DFT results

tetragonal Mo2Co3Pt3 (space group P-4m2, tetragonal); DFT (PBE) (remark: another spin order may be lower); net magnetic moment per f.u. 2.82 Bohr magnetons
orthorhombic TlMgCl3 (space group Pnma, orthorhombic); r2SCAN meta-GGA; net magnetic moment per f.u. 0.00 Bohr magnetons
cubic Mn8Fe3H22 (space group P-43m, cubic); r2SCAN meta-GGA; net magnetic moment per f.u. 0.00 Bohr magnetons
rhombohedral Co2Ni6Al5Si3 (space group R3, rhombohedral); DFT (PBE); net magnetic moment per f.u. 0.00 Bohr magnetons
trigonal CdSnGeP2Cl2 (space group P3m1, trigonal); r²SCANh; net magnetic moment per f.u. 0.00 Bohr magnetons
orthorhombic VMn3O8 (space group Pmmm, orthorhombic); DFT (PBE) (remark: another spin order may be lower); net magnetic moment per f.u. 3.68 Bohr magnetons
cubic NiRhIn2 (space group Fm-3m, cubic); DFT (PBEsol); net magnetic moment per f.u. 0.00 Bohr magnetons
tetragonal AgCuAl2S4 (space group I-4, tetragonal); HSE06 hybrid DFT; net magnetic moment per f.u. 0.00 Bohr magnetons